We ran PBEsol on Al2S3 (space group Cc, #9) and found that its unit cell volume is 424.8 Å³ and its number of formula units Z is 4.

When Cs2CaCd2Se4 (space group C2/m) is calculated with r2SCAN, the unit cell volume is 584.3 Å³ and the number of atoms in the cell is 18.

When NdCl3·6H2O (space group P2/c) is calculated with r2SCAN+rVV10, the unit cell volume (Z = 2) is 492.4 Å³.

When TiTaCu5Pt (space group Pmm2, #25) is calculated with PBEsol, the unit cell volume (8 atoms) is 107.0 Å³.

When NbAl (space group Cmme, #67) is calculated with PBEsol (remark: doubtful: it relaxed to a cell whose proportions differ from the given one's by over 8%), the unit cell volume (8 atoms) is 133.9 Å³.

When HfPt2Zn (space group P4/mmm) is calculated with PBEsol, the unit cell volume is 63.33 Å³, the number of atoms in the cell is 4 and the volume per atom is 15.83 Å³.

We ran r2SCAN on NbVC2 (space group R-3m, #166) and found that its unit cell volume (hexagonal axes, 12 atoms) is 121.7 Å³ and its volume per atom is 10.14 Å³.

We ran r2SCAN on Ag6Zn5Al (space group Cmmm, #65) and found that its unit cell volume is 373.7 Å³, its number of atoms in the cell is 24 and its volume per atom is 15.57 Å³.

When Cd4Se3Te (space group Cm, #8) is calculated with PBEsol, the unit cell volume is 474.8 Å³, the number of formula units Z is 2 and the volume per atom is 29.68 Å³.

We ran PET-OMat-S (machine-learned potential) on MoFe2ScN (space group P4/mmm, #123) and found that its unit cell volume (Z = 1) is 63.21 Å³.

When PdRhTe6 (space group R-3, #148) is calculated with r2SCAN+rVV10, the unit cell volume (hexagonal axes) is 603.4 Å³ and the number of formula units Z is 3.

When Ba3BiN (space group P63/mmc, #194) is calculated with r2SCAN+rVV10, the unit cell volume (Z = 2) is 335.0 Å³ and the volume per atom is 33.50 Å³.

When Mg2In2Se5 (space group P-3m1, #164) is calculated with r2SCAN+rVV10, the unit cell volume is 230.0 Å³ and the number of atoms in the cell is 9.

We ran r2SCAN on RbLaTiO4 (space group P4/nmm) and found that its unit cell volume (Z = 2) is 216.6 Å³ and its volume per atom is 15.47 Å³.

We ran r2SCAN+D3(BJ)-ATM on Ag2AlF5 (space group Immm) and found that its unit cell volume is 204.4 Å³ and its number of atoms in the cell is 16.

When Sn4Pb2STe5 (space group P3m1, #156) is calculated with r2SCAN, the unit cell volume is 380.6 Å³ and the number of atoms in the cell is 12.

When ScAg5 (space group P4/mmm, #123) is calculated with vdW-DF2, the unit cell volume (Z = 1) is 123.3 Å³.

We ran PBEsol on Al5P2Sb3 (space group C2) and found that its unit cell volume is 504.9 Å³, its number of atoms in the cell is 20 and its volume per atom is 25.25 Å³.

We ran PET-OMAD-S+D3(BJ) (machine-learned potential) on 15R-SiC (space group R3m, #160) and found that its unit cell volume (hexagonal axes, Z = 15) is 305.0 Å³.

We ran PET-OMAD-S (machine-learned potential) on half-Heusler HfCoBi and found that its unit cell volume is 228.7 Å³, its number of atoms in the cell is 12 and its volume per atom is 19.05 Å³.

We ran PBE on B2 AgLa and found that its unit cell volume is 56.14 Å³, its number of atoms in the cell is 2 and its volume per atom is 28.07 Å³.

When Ag3ReCl8 (space group C222, #21) is calculated with r2SCAN+rVV10, the unit cell volume (Z = 2) is 591.4 Å³ and the volume per atom is 24.64 Å³.

We ran r2SCAN on CuIn2AsS2 (space group I-4m2, #119) and found that its unit cell volume is 282.5 Å³ and its number of formula units Z is 2.

When Co3Pd9Te8 (space group C2, #5) is calculated with r2SCAN, the unit cell volume (40 atoms) is 836.4 Å³ and the volume per atom is 20.91 Å³.